Calculated properties

Crystal, Space group, Theory, Reflectance at 450 nm [%], Reflectance at 550 nm [%], Reflectance at 633 nm [%], Reflectance at 650 nm [%]
ordered Hf0.75Zr0.25Zn, "P4/mmm, no. 123", DFT-r2SCAN, 56, 58, 55, 55
intermetallic Zr4Ru3Zn, "Pmmm, no. 47", DFT-r2SCAN, 49, 53, 58, 59
B1 N1 U1, "Cmcm, no. 63", DFT-r2SCAN, 46, 48, 48, 48
titanium iridium carbide Ti3IrC, "Imma, no. 74", DFT-r2SCAN, 44, 47, 49, 48
La2Cu3Ga2, C2/m, DFT-r2SCAN, 50, 53, 59, 60
intermetallic Pd5Ag2Sn, "I4/mmm, no. 139", DFT-r2SCAN, 57, 63, 65, 65
intermetallic Ca2CuIn6Sn2, "P4/mmm, no. 123", DFT-r2SCAN, 77, 77, 75, 75
TiAgSn, P63/mmc, DFT-r2SCAN, 46, 46, 48, 48
Ba3SrTe2O9, P-3m1, DFT-r2SCAN, 8, 7, 19, 22
intermetallic SrFeGa3, "Pm-3m, no. 221", DFT-r2SCAN, 58, 51, 57, 57
Ag5 O4 Te1, "C2/m, no. 12", DFT-r2SCAN, 21, 25, 39, 42
intermetallic Sr2CuAu3Zn4, "P-4m2, no. 115", DFT-r2SCAN, 71, 71, 72, 73
Ge2 Pd1 Te4, "R-3m, no. 166", r2SCAN+rVV10, 54, 50, 56, 57
Sb1 Se3 Te2 Y6, "C2/m, no. 12", r2SCAN+rVV10, 23, 25, 36, 39
intermetallic NiRuAl2, "P4/mmm, no. 123", DFT-r2SCAN, 40, 43, 52, 53
nickel platinum silicide Ni3PtSi2, "P4mm, no. 99", DFT-r2SCAN, 49, 51, 53, 53